When CoBr2 (P-3m1) is measured, the bulk modulus is 24.9 GPa. According to vdW-DF3-opt2, Reuss's bound, as under hydrostatic pressure, CdI2-type CoBr2 has a bulk modulus of 24 GPa.

According to r2SCAN, CrPd9Sb2 in P4/mmm has a bulk modulus of 162 GPa.

According to PBEsol, HfZr2Co6Sn3 in Immm has a bulk modulus of 176 GPa.

According to r2SCAN, NbNi3Zn2 in P4/mmm has a bulk modulus of 182 GPa.

According to r2SCAN, Zn2Al2SnAs4Se in I-4m2 has a bulk modulus of 66 GPa.

According to PBEsol, ordered In0.8Al0.2P0.8Sb0.2 in Imm2 has a bulk modulus of 64 GPa.

According to r2SCAN, Ta4Rh5Sb5 in I-4 has a bulk modulus of 158 GPa.

According to PBEsol, Cu2ZnTiS4 in I-42m has a bulk modulus of 89 GPa.